Calculated properties

r2SCAN+U gives TlMn(BO3)2 (space group P-1) a sizes of spin moments (with spin-orbit coupling, Mn) of 3.39 μB.
r2SCAN+U predicts that UCoBa2O6 (space group No. 225) has a sizes of spin moments (with spin-orbit coupling, Co) of 2.61 μB.
r2SCAN predicts that CaAlIrO6 (space group P-31c) has a sizes of spin moments (with spin-orbit coupling, Ir) of 0.59 μB.
r2SCAN gives Au2CuMn (space group No. 139) a sizes of spin moments (with spin-orbit coupling, Mn) of 4.18 μB.